Simulation summary

Mg2SeTe (space group I-42d) | DFT (r2SCAN) | unit cell volume 477.0 Å³ | number of formula units Z 4 | volume per atom 29.81 Å³
Fe₄PdAl₅ (space group P4/mmm) | MACE-MPA-0 (machine-learned potential) | unit cell volume (Z = 1) 121.9 Å³
A15 Zr₃Au | RPBE | cell volume V (Z = 2) 172.2 Å³
diaoyudaoite (sodium beta-alumina) | RPBE | cell volume 644.4 Å³ | number of atoms in the cell 58
BaZnGeSi₂ (space group I-4m2) | rev-vdW-DF2 | unit cell volume 220.3 Å³ | number of atoms in the cell 10
WMoS₄ (space group Pmma) | rev-vdW-DF2 | cell volume V 215.0 Å³ | number of formula units Z 2 | volume per atom 17.92 Å³
Nb₉O₂₁(PO₄) (space group I-4) | DFT (r2SCAN) | volume of the unit cell (70 atoms) 938.7 Å³ | volume per atom 13.41 Å³
In₅GaP₂As₄ (space group P4mm) | DFT (PBEsol) | unit cell volume 255.8 Å³ | number of formula units Z 1
Ga2Al5P4As3 (space group R3m) | DFT (PBEsol) | cell volume (hexagonal axes, Z = 3) 899.1 Å³ | volume per atom 21.41 Å³
Cu2NiIn (space group Cmcm) | DFT (r2SCAN) | volume of the unit cell 213.9 Å³ | number of formula units Z 4 | volume per atom 13.37 Å³
L10 VPt | optB86b-vdW | cell volume (2 atoms) 28.06 Å³
HgAl₂S₄ (space group I-4) | hybrid DFT (HSE06) | unit cell volume (Z = 2) 319.6 Å³
anyuiite (Pb₂Au) | DFT-LDA | volume of the unit cell (Z = 4) 294.9 Å³ | volume per atom 24.58 Å³
SrAgScTe₃ (space group Cmcm) | r²SCAN+rVV10 | cell volume V (Z = 4) 691.2 Å³
ScTi₂B₄C (space group R-3m) | DFT (r2SCAN) | volume of the conventional unit cell (hexagonal axes, Z = 3) 227.5 Å³
RbMo3Te3 (space group P63/m) | PET-OMAD-S (machine-learned potential) | unit cell volume (14 atoms) 381.7 Å³ | volume per atom 27.26 Å³
K₂Ag₃InTe₄ (space group P4₂/nnm) | HSEsol | unit-cell volume 602.0 Å³ | number of formula units Z 2
WTiZr2S8 (space group C2/m) | PET-MAD-S 1.6 (machine-learned potential) | cell volume 508.7 Å³ | number of atoms in the cell 24
SrSnTi₂S₆ (space group P4/mmm) | MACE-MPA-0 (machine-learned potential) | volume of the unit cell (10 atoms) 214.7 Å³ | volume per atom 21.47 Å³
Hf2PdSi2 (space group Immm) | HSEsol | volume of the unit cell (Z = 2) 161.8 Å³
Zr3TaC2N2 (space group R-3m) | DFT (r2SCAN) | cell volume (hexagonal axes) 289.0 Å³ | number of formula units Z 3
CSi₄ (space group C2/m) | DFT-LDA | volume of the unit cell 305.9 Å³ | number of formula units Z 4
Au₂Ni₂SnBi (space group Cmcm) | DFT (r2SCAN) | conventional cell volume 441.8 Å³ | number of formula units Z 4
Co₃Ni₃Cd₂N₂ (space group P4mm) | DFT (PBEsol) | conventional cell volume (Z = 1) 108.9 Å³
Cu2ZnSnSe2Te2 (space group Fmm2) | DFT-LDA | unit cell volume (Z = 4) 806.9 Å³
ammonium dihydrogen arsenate (NH₆AsO₄) (space group I-42d) | revTPSS | cell volume V 475.7 Å³ | number of atoms in the cell 48
chalcopyrite-type zinc silicon phosphide | r²SCAN+D3(BJ)-ATM | conventional cell volume 299.3 Å³ | number of formula units Z 4
Co₃NiO₆ (space group R3) | DFT (PBE) | volume of the unit cell (hexagonal axes) 264.4 Å³ | number of formula units Z 3
HfZrAuAg (space group P4mm) | DFT (PBEsol) | unit cell volume 76.32 Å³ | number of formula units Z 1
rock-salt InN (space group Fm-3m) | DFT (PBEsol) | unit cell volume (8 atoms) 100.5 Å³
VRh2Ni (space group P4/mmm) | r²SCAN+rVV10 | cell volume (Z = 1) 50.12 Å³
LaCu₂BiO₂Se₂ (space group P4mm) | DFT (PBEsol) | cell volume 137.2 Å³ | number of formula units Z 1